Computed values

crystal; space group; functional; remark; result
SnBaF6; R-3; HSE; -; volume 15.3 Å³/atom
AuLaCaSe3; Cmcm; r2SCAN+rVV10; -; "energy above hull 129 meV/atom; cohesive energy 4.73 eV/atom; density 6.62 g/cm³; formation energy with spin-orbit coupling -1.670 eV/atom"
GaZr2B; R-3m; GGA-PBEsol; -; "density of states within about 0.2 eV of the Fermi level 0.464 states/eV per atom; mean Fermi velocity 4.591 10⁵ m/s"
ZnGeAs2(110) on top of AgInS2(110); -; HSE; not checked against measurements; "valence offset (film less substrate) 0.97 eV; conduction offset (film less substrate) 0.56 eV"
CuNi3Ca2Si4; P-4m2; r²SCAN; -; "permittivity at 633 nm (ε1) -6.2; permittivity at 633 nm (ε2) 11"
TaTi3Sr4O12; Im-3m; r2SCAN+U; -; bulk modulus 185 GPa
CoCs2I4; Pnma; HSE; -; "computed least direct gap 3.46 eV; computed band gap with spin-orbit coupling 3.26 eV"
Bi2ZnLa6; P-62m; r2SCAN+rVV10; -; "plasma frequency 1.69 eV; rms Fermi velocity 2.57 ×10⁵ m/s; resistivity times mean free path 47.4 ×10⁻¹⁶ Ω m²; lowest plasma frequency 1.36 eV; highest plasma frequency 2.20 eV; resistivity times mean free path along best axis 30.0 ×10⁻¹⁶ Ω m²"